crystal & space group & system & functional & result \\
\hline
AlGaYb & P6$_3$/mmc, No. 194 & - & DFT-r2SCAN & Drude plasma energy ħΩ_p 3.83 eV; square root of the mean-square Fermi velocity 4.38 ×10⁵ m/s; bulk resistivity × electron mean free path 15.6 ×10⁻¹⁶ Ω m²; smallest intraband plasma frequency 3.45 eV; maximum Drude plasma frequency 4.00 eV; resistivity–mean free path product along the best axis 14.6 ×10⁻¹⁶ Ω m² \\
BrN$_3$Sr & P2$_1$/m, No. 11 & lattice fixed to that of SrN$_3$Cl & DFT-r2SCAN & ε(0) 7 \\